Computed values

* hcp Ir (space group P6_3/mmc, no. 194): RPA@r²SCAN energy relative to the face-centred cubic (fcc) structure 77.52 meV atom⁻¹